Computed values

| formula | symmetry | method | ΔE_hull [meV per atom] | crystal binding energy relative to isolated atoms [eV atom⁻¹] | crystal density [g/cm^3] |
|---|---|---|---|---|---|
| C₁₆H₁₃BrOS | #9 | r2SCAN+rVV10 | 190 | 5.08 | 1.67 |